Within r²SCAN, triclinic GdCu(SeO3)2Cl (#2) is found to have an enthalpy of formation of -1.56 eV atom⁻¹.